* Pd8Ag2Bi (C2/m, No. 12): r2SCAN meta-GGA reflectivity at 450 nm 57 %, reflectivity at 550 nm 60 %, reflectivity at 633 nm 63 %, reflectivity at 650 nm 63 %
* CrFeB2 (Amm2): r2SCAN meta-GGA reflectivity at 450 nm 48 %, reflectivity at 550 nm 54 %, reflectivity at 633 nm 55 %, reflectivity at 650 nm 55 %
* Hf4In2CN (P-3m1, No. 164): r2SCAN meta-GGA reflectivity at 450 nm 52 %, reflectivity at 550 nm 50 %, reflectivity at 633 nm 50 %, reflectivity at 650 nm 51 %
* BaPdSnGe2 (I4mm, No. 107): r2SCAN meta-GGA reflectivity at 450 nm 51 %, reflectivity at 550 nm 52 %, reflectivity at 633 nm 52 %, reflectivity at 650 nm 52 %
* HfMnNi6 (P4/mmm, No. 123): r2SCAN meta-GGA reflectivity at 450 nm 58 %, reflectivity at 550 nm 61 %, reflectivity at 633 nm 59 %, reflectivity at 650 nm 58 %
* RhPdCu (P4/nmm): r2SCAN meta-GGA reflectivity at 450 nm 68 %, reflectivity at 550 nm 71 %, reflectivity at 633 nm 73 %, reflectivity at 650 nm 74 %
* Y4Sn3 (I-43d, No. 220): r2SCAN meta-GGA reflectivity at 450 nm 40 %, reflectivity at 550 nm 46 %, reflectivity at 633 nm 48 %, reflectivity at 650 nm 48 %
* MgFeP (P4/nmm, No. 129): r2SCAN meta-GGA reflectivity at 450 nm 45 %, reflectivity at 550 nm 44 %, reflectivity at 633 nm 45 %, reflectivity at 650 nm 45 %